Calculated properties

At the r²SCAN level, trilithium niobate (Li3NbO4) (No. 139) shows a unit-cell volume of 141.9 Å³, a number of atoms in the cell of 16 and a volume per atom of 8.872 Å³.
According to r²SCAN, Pt4Cu3Zn (No. 139) has a unit-cell volume of 217.9 Å³, a number of atoms in the cell of 16 and a volume per atom of 13.62 Å³.
According to r²SCAN+rVV10, LiAlHO (No. 8) has a unit-cell volume (Z = 36) of 1313 Å³ and a volume per atom of 9.120 Å³.
At the r²SCAN+rVV10 level, Li2EuSn (No. 225) shows a unit-cell volume of 342.2 Å³, a number of atoms in the cell of 16 and a volume per atom of 21.39 Å³.